Simulation summary

- InGaP2(100) [zincblende (110)]/InGaAs2(112) [zincblende (110)], lattice match 3: r2SCAN+rVV10 with dielectric-dependent hybrid r2SCAN band edges (remark: not checked against measurements) valence-band offset (InGaP2 minus InGaAs2) -0.50 eV, conduction-band offset (InGaP2 minus InGaAs2) 0.81 eV
- I-42d CdSnP2(110) on P-4m2 AlInAs2(112) [zincblende (110)], fit 2: r2SCAN+rVV10 (remark: not checked against measurements) valence-band offset (CdSnP2 minus AlInAs2) -0.13 eV, conduction-band offset (CdSnP2 minus AlInAs2) -0.43 eV
- CdCN2(01-12)/tetragonal GeO2(110): r2SCAN+rVV10 with HSE06 band edges valence-band offset (CdCN2 minus GeO2) 1.20 eV, conduction-band offset (CdCN2 minus GeO2) 1.05 eV
- AgAlTe2(101)/Bi2Te3(0001): r2SCAN+rVV10 with HSE06 band edges valence-band offset (AgAlTe2 minus Bi2Te3) 0.105 eV, conduction-band offset (AgAlTe2 minus Bi2Te3) 1.81 eV